DFT results

## MnTaV2O8 (space group Cmmm)
r2SCAN+U results
hole effective density of states (Nv) at 300 K: 1.1e+20 cm^-3
energy separation to the next valence band of the same spin: 0.29 eV
depth of the opposite-spin valence-band top below the VBM: 1.02 eV